Simulation summary

CdC2O2N2H6I2 (space group P-1), electrons by r²SCAN + spin-orbit coupling -> Seebeck coefficient at 300 K (doping 1e+18 per cm³) -607 μV/K, Seebeck coefficient at 300 K (doping 1e+19 per cm³) -409 μV/K, Seebeck coefficient at 300 K (doping 1e+20 per cm³) -214 μV/K, Seebeck coefficient at 300 K (doping 1e+21 per cm³) -59 μV/K
orthorhombic NbCuK2Se4 (space group Fddd), holes by HSE06 + spin-orbit coupling -> Seebeck coefficient at 900 K (doping 1e+18 per cm³) 777 μV/K, Seebeck coefficient at 900 K (doping 1e+19 per cm³) 578 μV/K, Seebeck coefficient at 900 K (doping 1e+20 per cm³) 381 μV/K, Seebeck coefficient at 900 K (doping 1e+21 per cm³) 192 μV/K
In(NH3)2F3 (space group C2/m) by HSE06 hybrid DFT -> calculated band gap 6.2 eV
monoclinic ScSrKSi2O7 (space group P2_1/c) by r2SCAN meta-GGA -> elastic constant (C11) 207 GPa, elastic constant (C12) 64.1 GPa, elastic constant (C13) 53.0 GPa, elastic constant (C22) 187 GPa, elastic constant (C23) 41.8 GPa, elastic constant (C33) 182 GPa